Calculated properties

Within the study of a defect (r²SCAN, along one configuration coordinate), a P-on-S substitution (PS) in tetragonal Zn4AlAsS4 (space group I-4) is found to have a room-temperature width of the acceptor's emission band of 0.27 eV and a defect's Huang-Rhys factor of 8.7.